Within MACE-MPA-0 (machine-learned potential), Ta$_{2}$TiSi$_{3}$C$_{6}$ (P3m1) is found to have a lowest optical phonon at the zone centre (negative if imaginary) of 47.15 cm⁻¹.
SrHf3N4 (R-3m) was studied in r2SCAN, for the best-conducting or the mean polarisation, where its energy of the lowest plasmon for the best-conducting or the mean polarisation equals 2.35 eV.